DFT results

When monoclinic CdZnAs2S6 (C2) is calculated with PET-OMat-S+D3(BJ) (machine-learned potential), the volume of the unit cell is 433.9 Å³, the number of formula units Z is 2 and the volume per atom is 21.70 Å³.